formula, symmetry, functional, energy above hull [meV/atom], cohesive energy [eV/atom], states at Fermi level [per eV per atom], unenhanced Sommerfeld coefficient [mJ/(mol K²)], density [g/cm³]
Ba4Zn3Si5, P-6m2, r2SCAN meta-GGA, 43, 3.44, 0.39, 11.0, 4.62